Simulation summary

## CdAl4As4Se (R3m)
r²SCAN results
electron effective mass in the ab plane: 0.32 m0
electron effective mass along c: 0.50 m0

## Ru2As3P (Pm)
r²SCAN results
remark: signs depend on the cell's orientation
piezoelectric coefficient d31: -0.2 pC/N
piezoelectric coefficient d32: -0.2 pC/N
piezoelectric coefficient d33: 0.3 pC/N
piezoelectric coefficient d35: 0.2 pC/N

## Sr₂Pt₄Ge₃Si (P-4m2, No. 115)
r²SCAN results
stiffness matrix element C11: 174 GPa
stiffness matrix element C12: 56.2 GPa
stiffness matrix element C13: 98.1 GPa
stiffness matrix element C33: 160 GPa
stiffness matrix element C44: 46.2 GPa
stiffness matrix element C66: 10.1 GPa

## MgZn₄Se₄Te (Cm, No. 8)
HSE06 results
lowest Γ-point phonon frequency excluding acoustic modes (imaginary reported as negative): 54.60 cm⁻¹

## SnSi₂O₆ (Ima2, No. 46)
HSE06 results
remark: without LO-TO splitting
highest-frequency Γ mode without LO–TO splitting: 1169 cm⁻¹

## ferroelectric orthorhombic HfO₂, self-trapped hole polaron
r²SCAN results
self-trapping energy EST: 0.57 eV
Et − Ev: 1.63 eV
lattice distortion energy: 1.06 eV
barrier height for site-to-site hopping: 0.04 eV

## Pd₈GaAl₂ (C2/m, No. 12)
r²SCAN results
magnitude of the Al quadrupole coupling constant: 4.16 MHz
highest zero-field quadrupole resonance frequency of the Al nuclei: 1.14 MHz

## Nb2Mn3Ir (P63/mmc)
r²SCAN results
DOS at EF: 0.64 per eV per atom